Computed values

Formula & Symmetry & Case & Method & Atomic volume [Å3/atom] \\
\hline
LaAuO & P4/nmm, no. 129 & - & MACE-MPA-0+D3(BJ) (machine-learned potential) & 19.9 \\
InAl3P3As & Pmm2 & - & r²SCAN & 22.3 \\
Y$_{3}$PS$_{6}$ & Cmc2$_{1}$, no. 36 & - & r²SCAN & 23.8 \\
Nb$_{3}$ZrBi$_{2}$P$_{2}$ & P3m1, no. 156 & - & r²SCAN & 20.2 \\
Zr2O & P-3m1 & - & r²SCAN & 16.1 \\
Co4NiPtGa6 & I4/mmm & - & vdW-DF3-opt2 & 12.3 \\
C$_{12}$H$_{13}$N$_{3}$O$_{4}$ & Cc, no. 9 & - & r2SCAN+rVV10 & 9.2 \\
Ti$_{3}$NbMoGe$_{3}$ & P4mm, no. 99 & - & GGA-PBEsol & 15.9 \\
In$_{2}$AlSe$_{4}$ & P-42c, no. 112 & - & MS-PBEl & 30.1 \\
ordered Ba$_{0.5}$Sr$_{0.5}$F$_{2}$ & P4/nmm, no. 129 & (2,2) superlattice & GGA-PBEsol & 17.6 \\
Ba6RhPdAg2 & P21/c & - & r²SCAN & 40.0 \\
Nb5Se2 & I4/mmm & - & optPBE-vdW & 19.6 \\